Task: estimate the r2SCAN+U+rVV10 result for WFeCl5 (C2/c).
Answer: m_h* (∥ layers) 3.8 m0, valence-band density-of-states effective mass 3.7 m0, effective density of states at the valence band edge at 300 K 1.8e+20 per cm³, VB1–VB2 splitting in the spin channel of the VBM 0.00 eV and energy separation between the spin-up and spin-down valence-band maxima 0.09 eV

Q: What does r2SCAN+U+rVV10 give for YCrCl6 (C2)?
A: The m_h* (∥ layers) is 5.6 m0, the valence-band density-of-states effective mass is 3.7 m0, the effective density of states at the valence band edge at 300 K is 1.8e+20 per cm³, the VB1–VB2 splitting in the spin channel of the VBM is 0.11 eV and the energy separation between the spin-up and spin-down valence-band maxima is 0.31 eV.

Q: What does r2SCAN+rVV10 give for PuBr4 (plutonium tetrabromide) (C2/m)?
A: The m_h* (∥ layers) is 1.1 m0, the valence-band density-of-states effective mass is 1.1 m0, the effective density of states at the valence band edge at 300 K is 2.9e+19 per cm³, the VB1–VB2 splitting in the spin channel of the VBM is 0.04 eV and the energy separation between the spin-up and spin-down valence-band maxima is 0.26 eV.

Q: What does r2SCAN+U+rVV10 give for CrIrBr6 (C2)?
A: The m_h* (∥ layers) is 2.7 m0, the valence-band density-of-states effective mass is 1.9 m0, the effective density of states at the valence band edge at 300 K is 6.4e+19 per cm³, the VB1–VB2 splitting in the spin channel of the VBM is 0.25 eV and the energy separation between the spin-up and spin-down valence-band maxima is 0.03 eV.